Calculated properties

- Mn3In4Cl10 in I4/mmm: r²SCAN+U+rVV10 distance to the next valence band of its spin 0.00 eV
- GaPSeS3 in P1, F-for-S substitution (FS), at (0.59, 0.66, 0.74), Wyckoff 1a: r²SCAN with HSE06 band edges transition level above valence band (+1/0) 1.45 eV, transition level below conduction band (+1/0) 1.69 eV, transition level above valence band (0/-1) 1.62 eV, transition level below conduction band (0/-1) 1.51 eV